GaBAsSb (Pmm2), at 6 GPa
functional: OFR2
D(E) averaged from about 0.2 eV below to about 0.2 eV above EF: 0.036 states/eV per atom

As2S5 (Fdd2)
functional: r²SCAN
Eg (r2SCAN, no SOC): 2.31 eV
experiment: As2S5 (amorphous): optical gap = 2.2 eV (optical absorption edge)

BiCoY₆Sb (P6̄), +2% biaxial strain in the (10-10) plane
functional: PBEsol+DMFT
largest persistent d-electron local moment in the paramagnet: 0.231 μB
largest instantaneous d-shell magnetic moment: 1.498 μB
quasiparticle mass enhancement: 1.063

Al₄FeMn (P4/mmm)
functional: r²SCAN
density ρ: 4.54 g/cc
energy relative to competing phases: 35 meV/atom
cohesive energy: 3.93 eV atom⁻¹
total density of states (TDOS) at EF: 0.21 per eV per atom

GaRu₆V₅ (Cmmm)
functional: r²SCAN
⟨q_Bader⟩(V): 1.14 e
⟨q_Bader⟩(Ru): -1.01 e
⟨q_Bader⟩(Ga): 0.35 e

Ba3YScS6 (R-3c)
functional: r²SCAN+rVV10 shifted to the HSE06 gap
long-wavelength refractive index: 2.32
high-frequency relative permittivity: 5.37
n at 589 nm: 2.45
long-wavelength Δn: 0.108
birefringence (λ = 589 nm): 0.165
Vd: 11

C₅H₈O₅Zn (P2₁/c)
functional: r²SCAN+rVV10 shifted to the HSE06 gap
direct absorption onset at α = 1 μm⁻¹: 6.19 eV
calculated offset of the absorption onset above the band gap: 0.07 eV
direct absorption onset at α = 10 μm⁻¹: 6.67 eV
direct contribution to the absorption coefficient at 589 nm: 0.00 per μm
ideal solar conversion efficiency of a 0.5 micron thick PV cell without phonon-assisted absorption: 0.0 %

LaPtAuSi2 (P4/nmm)
functional: r²SCAN
Drude plasma frequency: 4.89 eV
Fermi velocity vF (rms): 7.61 ×10⁵ m/s
ρλ: 16.3 ×10⁻¹⁶ Ω m²
minimum plasma frequency: 2.96 eV
Drude plasma energy (maximum over directions): 5.61 eV
ρλ along the most favorable axis: 12.5 ×10⁻¹⁶ Ω m²

elpasolite Cs2NaScF6 (Fm-3m)
functional: r²SCAN
volume per atom: 17.2 Å³/atom

NiTaTi (Fddd)
functional: r²SCAN
N(EF): 0.91 per eV per atom

ZrB (R3̄m)
functional: r²SCAN+rVV10
DFT (r2SCAN+rVV10) work of adhesion to the magnesium (0001) surface: 2.67 J m⁻²
interfacial energy γ with the magnesium (0001) surface calculated using r2SCAN+rVV10: 0.02 J m⁻²
r2SCAN+rVV10 wetting ratio with Mg(0001): 1.882

AuP (Imma)
functional: HSE06 + SOC
Seebeck coefficient S of the undoped material at 900 K: -283 μV/K